- GaPdHf (P-62c): PBEsol with spin–orbit coupling Fermi-surface rms of the electron group velocity 0.23 ×10⁶ m/s, Allen–Dynes logarithmically averaged phonon energy 9.3 meV, α²F(ω)/ω-weighted RMS phonon energy 12 meV, EPC constant λ × second moment of the phonon energy ⟨ω²⟩ 76 meV², phonon energy at 50% of the integrated e-ph coupling strength λ 10 meV, high-energy cut-off of the phonon spectrum 30 meV